Computed values

monoclinic ordered Ga0.75Al0.25N (Pm, #6) | r2SCAN | lattice thermal conductivity along a at 300 K by the Boltzmann equation in r2SCAN: 126.52 W/(m K) | lattice thermal conductivity along b at 300 K by the Boltzmann equation in r2SCAN: 164.85 W/(m K) | lattice thermal conductivity along c at 300 K by the Boltzmann equation in r2SCAN: 132.35 W/(m K) | free path beyond which half of the heat is carried at 300 K by the Boltzmann equation in r2SCAN: 609.0 nm | mean lattice thermal conductivity with one isotope of each element at 300 K by the Boltzmann equation in r2SCAN: 152.23 W/(m K) | share of the heat-carrying phonons' scattering that is by four-phonon collisions at 300 K by the Boltzmann equation in r2SCAN: 3.0 %
trigonal yttrium oxyselenide (P-3m1, #164) | r2SCAN | lattice thermal conductivity along a at 300 K by the Boltzmann equation in r2SCAN: 15.76 W/(m K) | lattice thermal conductivity along b at 300 K by the Boltzmann equation in r2SCAN: 15.76 W/(m K) | lattice thermal conductivity along c at 300 K by the Boltzmann equation in r2SCAN: 13.60 W/(m K) | free path beyond which half of the heat is carried at 300 K by the Boltzmann equation in r2SCAN: 39.1 nm | mean lattice thermal conductivity with one isotope of each element at 300 K by the Boltzmann equation in r2SCAN: 15.68 W/(m K) | share of the heat-carrying phonons' scattering that is by four-phonon collisions at 300 K by the Boltzmann equation in r2SCAN: 4.8 %
cubic MgSc2O4 (Fd-3m, #227) | r2SCAN | lattice thermal conductivity along a at 300 K by the Boltzmann equation in r2SCAN: 23.13 W/(m K) | lattice thermal conductivity along b at 300 K by the Boltzmann equation in r2SCAN: 23.13 W/(m K) | lattice thermal conductivity along c at 300 K by the Boltzmann equation in r2SCAN: 23.13 W/(m K) | free path beyond which half of the heat is carried at 300 K by the Boltzmann equation in r2SCAN: 113.8 nm | mean lattice thermal conductivity with one isotope of each element at 300 K by the Boltzmann equation in r2SCAN: 23.30 W/(m K) | share of the heat-carrying phonons' scattering that is by four-phonon collisions at 300 K by the Boltzmann equation in r2SCAN: 3.3 %
monoclinic Ca3AlN3 (P2_1/c, #14) | r2SCAN | lattice thermal conductivity along a at 300 K by the Boltzmann equation in r2SCAN: 3.39 W/(m K) | lattice thermal conductivity along b at 300 K by the Boltzmann equation in r2SCAN: 3.20 W/(m K) | lattice thermal conductivity along c at 300 K by the Boltzmann equation in r2SCAN: 3.47 W/(m K) | free path beyond which half of the heat is carried at 300 K by the Boltzmann equation in r2SCAN: 23.3 nm | mean lattice thermal conductivity with one isotope of each element at 300 K by the Boltzmann equation in r2SCAN: 3.36 W/(m K) | share of the heat-carrying phonons' scattering that is by four-phonon collisions at 300 K by the Boltzmann equation in r2SCAN: 9.3 %
hexagonal caesium tetrafluoroaluminate (P-62m, #189) | r2SCAN | lattice thermal conductivity along a at 300 K by the Boltzmann equation in r2SCAN: 0.60 W/(m K) | lattice thermal conductivity along b at 300 K by the Boltzmann equation in r2SCAN: 0.60 W/(m K) | lattice thermal conductivity along c at 300 K by the Boltzmann equation in r2SCAN: 4.21 W/(m K) | free path beyond which half of the heat is carried at 300 K by the Boltzmann equation in r2SCAN: 3.1 nm | mean lattice thermal conductivity with one isotope of each element at 300 K by the Boltzmann equation in r2SCAN: 1.80 W/(m K) | share of the heat-carrying phonons' scattering that is by four-phonon collisions at 300 K by the Boltzmann equation in r2SCAN: 12.0 %
tetragonal LaAgOSe (P4/nmm, #129) | r2SCAN | lattice thermal conductivity along a at 300 K by the Boltzmann equation in r2SCAN: 2.34 W/(m K) | lattice thermal conductivity along b at 300 K by the Boltzmann equation in r2SCAN: 2.34 W/(m K) | lattice thermal conductivity along c at 300 K by the Boltzmann equation in r2SCAN: 0.61 W/(m K) | free path beyond which half of the heat is carried at 300 K by the Boltzmann equation in r2SCAN: 3.2 nm | mean lattice thermal conductivity with one isotope of each element at 300 K by the Boltzmann equation in r2SCAN: 1.77 W/(m K) | share of the heat-carrying phonons' scattering that is by four-phonon collisions at 300 K by the Boltzmann equation in r2SCAN: 15.1 %
orthorhombic beryllium aluminium oxide (Pnma, #62) | r2SCAN | lattice thermal conductivity along a at 300 K by the Boltzmann equation in r2SCAN: 20.14 W/(m K) | lattice thermal conductivity along b at 300 K by the Boltzmann equation in r2SCAN: 30.40 W/(m K) | lattice thermal conductivity along c at 300 K by the Boltzmann equation in r2SCAN: 34.40 W/(m K) | free path beyond which half of the heat is carried at 300 K by the Boltzmann equation in r2SCAN: 45.9 nm | mean lattice thermal conductivity with one isotope of each element at 300 K by the Boltzmann equation in r2SCAN: 28.47 W/(m K) | share of the heat-carrying phonons' scattering that is by four-phonon collisions at 300 K by the Boltzmann equation in r2SCAN: 3.0 %; vs measured: thermal conductivity = 0.23 W/(cm K), or 23 W/(m K) (alexandrite, 300 K), thermal conductivity = 0.23 W/(cm K) (olivine, single crystal)
monoclinic MgInF5 (C2/c, #15) | r2SCAN | lattice thermal conductivity along a at 300 K by the Boltzmann equation in r2SCAN: 4.06 W/(m K) | lattice thermal conductivity along b at 300 K by the Boltzmann equation in r2SCAN: 2.36 W/(m K) | lattice thermal conductivity along c at 300 K by the Boltzmann equation in r2SCAN: 2.63 W/(m K) | free path beyond which half of the heat is carried at 300 K by the Boltzmann equation in r2SCAN: 8.9 nm | mean lattice thermal conductivity with one isotope of each element at 300 K by the Boltzmann equation in r2SCAN: 3.13 W/(m K) | share of the heat-carrying phonons' scattering that is by four-phonon collisions at 300 K by the Boltzmann equation in r2SCAN: 20.2 %
monoclinic Na5NbO5 (C2/c, #15) | r2SCAN | lattice thermal conductivity along a at 300 K by the Boltzmann equation in r2SCAN: 3.62 W/(m K) | lattice thermal conductivity along b at 300 K by the Boltzmann equation in r2SCAN: 2.77 W/(m K) | lattice thermal conductivity along c at 300 K by the Boltzmann equation in r2SCAN: 3.08 W/(m K) | free path beyond which half of the heat is carried at 300 K by the Boltzmann equation in r2SCAN: 17.0 nm | mean lattice thermal conductivity with one isotope of each element at 300 K by the Boltzmann equation in r2SCAN: 3.21 W/(m K) | share of the heat-carrying phonons' scattering that is by four-phonon collisions at 300 K by the Boltzmann equation in r2SCAN: 8.0 %
cubic Ga8BiAs7 (F-43m, #216) | r2SCAN | lattice thermal conductivity along a at 300 K by the Boltzmann equation in r2SCAN: 18.41 W/(m K) | lattice thermal conductivity along b at 300 K by the Boltzmann equation in r2SCAN: 18.41 W/(m K) | lattice thermal conductivity along c at 300 K by the Boltzmann equation in r2SCAN: 18.41 W/(m K) | free path beyond which half of the heat is carried at 300 K by the Boltzmann equation in r2SCAN: 112.7 nm | mean lattice thermal conductivity with one isotope of each element at 300 K by the Boltzmann equation in r2SCAN: 18.65 W/(m K) | share of the heat-carrying phonons' scattering that is by four-phonon collisions at 300 K by the Boltzmann equation in r2SCAN: 9.0 %
orthorhombic La3NTe3 (Pnma, #62) | r2SCAN | lattice thermal conductivity along a at 300 K by the Boltzmann equation in r2SCAN: 0.75 W/(m K) | lattice thermal conductivity along b at 300 K by the Boltzmann equation in r2SCAN: 1.66 W/(m K) | lattice thermal conductivity along c at 300 K by the Boltzmann equation in r2SCAN: 0.78 W/(m K) | free path beyond which half of the heat is carried at 300 K by the Boltzmann equation in r2SCAN: 14.4 nm | mean lattice thermal conductivity with one isotope of each element at 300 K by the Boltzmann equation in r2SCAN: 1.06 W/(m K) | share of the heat-carrying phonons' scattering that is by four-phonon collisions at 300 K by the Boltzmann equation in r2SCAN: 6.6 %
cubic ordered Hg0.75Cd0.25Te (P-43m, #215) | r²SCAN+rVV10 (remark: without scattering by electrons) | lattice thermal conductivity along a at 300 K by the Boltzmann equation in r2SCAN: 0.57 W/(m K) | lattice thermal conductivity along b at 300 K by the Boltzmann equation in r2SCAN: 0.57 W/(m K) | lattice thermal conductivity along c at 300 K by the Boltzmann equation in r2SCAN: 0.57 W/(m K) | mean lattice thermal conductivity with one isotope of each element at 300 K by the Boltzmann equation in r2SCAN: 0.57 W/(m K) | lattice thermal conductivity in its best direction at 300 K by the Boltzmann equation in r2SCAN: 0.57 W/(m K)
orthorhombic silver indium disulfide | r2SCAN | lattice thermal conductivity along a at 300 K by the Boltzmann equation in r2SCAN: 0.84 W/(m K) | lattice thermal conductivity along b at 300 K by the Boltzmann equation in r2SCAN: 0.91 W/(m K) | lattice thermal conductivity along c at 300 K by the Boltzmann equation in r2SCAN: 1.02 W/(m K) | free path beyond which half of the heat is carried at 300 K by the Boltzmann equation in r2SCAN: 31.4 nm | mean lattice thermal conductivity with one isotope of each element at 300 K by the Boltzmann equation in r2SCAN: 0.93 W/(m K) | share of the heat-carrying phonons' scattering that is by four-phonon collisions at 300 K by the Boltzmann equation in r2SCAN: 31.0 %
Be2TeSe (P-4m2) | r2SCAN | lattice thermal conductivity along a at 300 K by the Boltzmann equation in r2SCAN: 48.22 W/(m K) | lattice thermal conductivity along b at 300 K by the Boltzmann equation in r2SCAN: 48.22 W/(m K) | lattice thermal conductivity along c at 300 K by the Boltzmann equation in r2SCAN: 36.98 W/(m K) | free path beyond which half of the heat is carried at 300 K by the Boltzmann equation in r2SCAN: 116.0 nm | mean lattice thermal conductivity with one isotope of each element at 300 K by the Boltzmann equation in r2SCAN: 64.03 W/(m K) | share of the heat-carrying phonons' scattering that is by four-phonon collisions at 300 K by the Boltzmann equation in r2SCAN: 6.0 %
orthorhombic calcium metastannate (Pnma, #62) | r2SCAN | lattice thermal conductivity along a at 300 K by the Boltzmann equation in r2SCAN: 6.67 W/(m K) | lattice thermal conductivity along b at 300 K by the Boltzmann equation in r2SCAN: 7.10 W/(m K) | lattice thermal conductivity along c at 300 K by the Boltzmann equation in r2SCAN: 6.86 W/(m K) | free path beyond which half of the heat is carried at 300 K by the Boltzmann equation in r2SCAN: 37.9 nm | mean lattice thermal conductivity with one isotope of each element at 300 K by the Boltzmann equation in r2SCAN: 6.94 W/(m K) | share of the heat-carrying phonons' scattering that is by four-phonon collisions at 300 K by the Boltzmann equation in r2SCAN: 12.9 %; vs measured: thermal conductivity = 0.0327 W/(cm K) (318.7 K, specimen density 5.08 g/cm3, 0.57% water absorption), thermal conductivity = 0.0302 W/(cm K) (ceramic, 317.9 K, sample density 5.08 g/cm3, water absorption 0.57%, longitudinal heat flow)
monoclinic AgCuIn2Te2S2 (C2, #5) | r²SCAN+rVV10 | lattice thermal conductivity along a at 300 K by the Boltzmann equation in r2SCAN: 1.62 W/(m K) | lattice thermal conductivity along b at 300 K by the Boltzmann equation in r2SCAN: 1.28 W/(m K) | lattice thermal conductivity along c at 300 K by the Boltzmann equation in r2SCAN: 1.87 W/(m K) | free path beyond which half of the heat is carried at 300 K by the Boltzmann equation in r2SCAN: 43.2 nm | mean lattice thermal conductivity with one isotope of each element at 300 K by the Boltzmann equation in r2SCAN: 1.63 W/(m K) | share of the heat-carrying phonons' scattering that is by four-phonon collisions at 300 K by the Boltzmann equation in r2SCAN: 23.7 %